First-principles data

PBEsol predicts that PdFe₂B₂ (space group P4/mbm, no. 127) has a unit cell volume of 93.16 Å³ and a number of formula units Z of 2.

PBE gives CuPt₂Mg (space group P4/mmm, no. 123) a unit cell volume (Z = 1) of 59.12 Å³.